Computed values

La3ZrSb5 (P63/mcm), (0001) surface, ending in Sb (out of ZrSb2) over La3Sb3 by r2SCAN+rVV10 -> WF 4.08 eV
ZnGeAsP (R3m), (10-11) surface, ending in half a plane of Zn over As by DFT-r2SCAN -> WF 4.86 eV
orthorhombic VSn$_2$ (0 0 1) (Fddd), outermost layer half a plane of Sn, subsurface Sn and 2 V by DFT-r2SCAN -> WF 4.46 eV
trigonal TiTa$_2$ (01$\bar{1}$1) (P$\bar{3}$m1) by r2SCAN+rVV10 -> WF 4.76 eV
rhombohedral MgHf$_2$Rh$_4$Zn (01$\bar{1}$8) (R$\bar{3}$m), outermost layer MgHf$_2$Rh$_4$Zn, subsurface MgHf$_2$Rh$_4$Zn by DFT-r2SCAN -> WF 4.33 eV
orthorhombic ordered Ta$_{0.75}$Nb$_{0.25}$C (2 0 1) (Cmmm), outermost layer Ta$_3$NbC$_4$, subsurface Ta$_3$NbC$_4$ by DFT-r2SCAN -> WF 3.57 eV
Au2Cu2SnSb (I4mm), (100) surface, 4.2 Å film by DFT-PBEsol -> WF 4.12 eV
hexagonal SrPd$_5$ (0001) (P6/mmm), outermost layer SrPd$_2$, subsurface 3 Pd by DFT-r2SCAN -> WF 3.83 eV